DFT results

| formula | symmetry | functional | net moment [μB per formula unit] |
|---|---|---|---|
| Ba4Cs2Ge6Hf2N17Sc20 | I4/mmm | DFT-r2SCAN | 0.00 |